Simulation summary

compound & symmetry & functional & result \\
\hline
Ca5As4 & Cmce & r2SCAN+rVV10 & average second-order on-site IFC of Ca atoms 75 N/m; average second-order on-site IFC of As atoms 91 N/m \\
SrAuF6 & P-1 & r2SCAN & average second-order on-site IFC of Sr atoms 66 N/m; average second-order on-site IFC of Au atoms 681 N/m; average second-order on-site IFC of F atoms 122 N/m \\
Hf5Si4 & P41212 & r2SCAN & average second-order on-site IFC of Hf atoms 202 N/m; average second-order on-site IFC of Si atoms 179 N/m \\
Ba2HgS3 & Pnma & r2SCAN+rVV10 & average second-order on-site IFC of Ba atoms 69 N/m; average second-order on-site IFC of Hg atoms 78 N/m; average second-order on-site IFC of S atoms 80 N/m \\
ordered CdTe0.75Se0.25 & P-43m & r2SCAN+rVV10 & average second-order on-site IFC of Cd atoms 79 N/m; average second-order on-site IFC of Te atoms 108 N/m; average second-order on-site IFC of Se atoms 105 N/m \\
Hf6CoBi2 & P-62m & r2SCAN & average second-order on-site IFC of Hf atoms 139 N/m; average second-order on-site IFC of Co atoms 102 N/m; average second-order on-site IFC of Bi atoms 167 N/m \\
TiIrZnAl & F-43m & r2SCAN & average second-order on-site IFC of Ti atoms 214 N/m; average second-order on-site IFC of Ir atoms 156 N/m; average second-order on-site IFC of Zn atoms 96 N/m; average second-order on-site IFC of Al atoms 141 N/m \\
BaNiF5 & P212121 & r2SCAN+U & average second-order on-site IFC of Ba atoms 90 N/m; average second-order on-site IFC of Ni atoms 504 N/m; average second-order on-site IFC of F atoms 121 N/m \\
aluminium niobate (AlNbO4) & C2/m & r2SCAN & average second-order on-site IFC of Al atoms 283 N/m; average second-order on-site IFC of Nb atoms 619 N/m; average second-order on-site IFC of O atoms 267 N/m \\
ordered SrHf0.25Zr0.75O3 & P-1 & r2SCAN & average second-order on-site IFC of Sr atoms 106 N/m; average second-order on-site IFC of Hf atoms 368 N/m; average second-order on-site IFC of Zr atoms 357 N/m; average second-order on-site IFC of O atoms 170 N/m \\
ScPtZn & Cmcm & r2SCAN & average second-order on-site IFC of Sc atoms 113 N/m; average second-order on-site IFC of Pt atoms 121 N/m; average second-order on-site IFC of Zn atoms 95 N/m \\
SiAsSe & Pnna & r2SCAN+rVV10 & average second-order on-site IFC of Si atoms 227 N/m; average second-order on-site IFC of As atoms 160 N/m; average second-order on-site IFC of Se atoms 144 N/m \\
CuMg14AlO16 & Pmmm & r2SCAN & average second-order on-site IFC of Cu atoms 74 N/m; average second-order on-site IFC of Mg atoms 190 N/m; average second-order on-site IFC of Al atoms 294 N/m; average second-order on-site IFC of O atoms 200 N/m \\
BaIn2(P2O7)2 & C2/c & r2SCAN & average second-order on-site IFC of Ba atoms 70 N/m; average second-order on-site IFC of In atoms 287 N/m; average second-order on-site IFC of P atoms 1027 N/m; average second-order on-site IFC of O atoms 364 N/m \\
BaRh2O6 & P-31m & r2SCAN & average second-order on-site IFC of Ba atoms 63 N/m; average second-order on-site IFC of Rh atoms 565 N/m; average second-order on-site IFC of O atoms 194 N/m \\
titanium tetrafluoride (TiF4) & C2/c & r2SCAN+rVV10 & average second-order on-site IFC of Ti atoms 555 N/m; average second-order on-site IFC of F atoms 167 N/m \\
BaY2Te4 & Cmcm & r2SCAN+rVV10 & average second-order on-site IFC of Ba atoms 59 N/m; average second-order on-site IFC of Y atoms 97 N/m; average second-order on-site IFC of Te atoms 79 N/m \\
MgSiAsP & Cc & r2SCAN & average second-order on-site IFC of Mg atoms 96 N/m; average second-order on-site IFC of Si atoms 225 N/m; average second-order on-site IFC of As atoms 168 N/m; average second-order on-site IFC of P atoms 185 N/m \\
Sr3Al2SnO9 & P-3m1 & r2SCAN & average second-order on-site IFC of Sr atoms 84 N/m; average second-order on-site IFC of Al atoms 216 N/m; average second-order on-site IFC of Sn atoms 403 N/m; average second-order on-site IFC of O atoms 167 N/m \\
SrMg2P2 & P-3m1 & r2SCAN & average second-order on-site IFC of Sr atoms 76 N/m; average second-order on-site IFC of Mg atoms 95 N/m; average second-order on-site IFC of P atoms 118 N/m \\
RbAu3Se2 & P-3m1 & r2SCAN+rVV10 & average second-order on-site IFC of Rb atoms 19 N/m; average second-order on-site IFC of Au atoms 103 N/m; average second-order on-site IFC of Se atoms 139 N/m \\
ScZrV2O6 & P1 & r2SCAN+U & average second-order on-site IFC of Sc atoms 237 N/m; average second-order on-site IFC of Zr atoms 318 N/m; average second-order on-site IFC of V atoms 264 N/m; average second-order on-site IFC of O atoms 193 N/m \\
NdBi2O4I & P4/mmm & r2SCAN & average second-order on-site IFC of Nd atoms 192 N/m; average second-order on-site IFC of Bi atoms 188 N/m; average second-order on-site IFC of O atoms 138 N/m; average second-order on-site IFC of I atoms 39 N/m \\
TaNiP & Pnma & r2SCAN & average second-order on-site IFC of Ta atoms 226 N/m; average second-order on-site IFC of Ni atoms 145 N/m; average second-order on-site IFC of P atoms 232 N/m \\